Simulation summary

Q: What does r²SCAN give for La2O2NF (P-1)?
A: The magnetic moment is 0.0 μB/atom.

Q: What does r2SCAN+U give for Y-type hexaferrite BaCoFe6O11?
A: The density is 5.37 g/cm³ and the energy above competing phases is 29 meV/atom.
Measurements on it find a density of 5.4 g/cm³ (Y-type hexaferrite, X-ray density).

Task: estimate the r2SCAN+rVV10 result for LiMn2VO6 (R3, #146).
Answer: density 4.73 g/cm³, energy above competing phases 34 meV/atom and cohesive energy 5.38 eV/atom

Q: What does r²SCAN give for Cs2PoS2 (Immm)?
A: The magnetic moment is 0.0 μB/atom.